Calculated properties

| formula | space group | functional | remark | result |
|---|---|---|---|---|
| Bi2Mo2O9 | P21/c | HSE06+D3 | D3 may have made this false | cell volume (Z = 8) 1493 Å³ |
| La2PdAs | Cmcm | r2SCAN meta-GGA | - | unit cell volume 449.1 Å³; number of formula units Z 4 |